Computed values

- IrGe4 in P3121: r²SCAN total magnetic moment per formula unit 0.00 μB
- Al2CrV in No. 225: r²SCAN total spin moment 0.50 μB per formula unit
- CoRbO2 in No. 122: r²SCAN magnetic moment 0.00 μB per formula unit
- Ca2Hg5Cd5O12H2Cl2 in No. 11: HSE06+D3 magnetic moment per formula unit 0.00 μB